| Formula | Functional | Remark | Barrier height ΦBp [eV] |
|---|---|---|---|
| crystalline HfLu/ZrO2, interfacial oxygen 4.5 nm⁻² | r2SCAN with HSE06 band edges | a learned potential made the glass; doubtful | 4.39 |
| crystalline Zr3TiC4/Al2O3, interfacial oxygen 7 nm⁻² | r2SCAN with HSE06 band edges | a learned potential made the glass; doubtful | 3.815 |